Simulation summary

In0.25Al0.5Ga0.25N/InGaN (6.25% In) heterostructure (substrate: GaN(0001))
functional: HSE06 with spin–orbit coupling
computed second layer's gap: 2.962 eV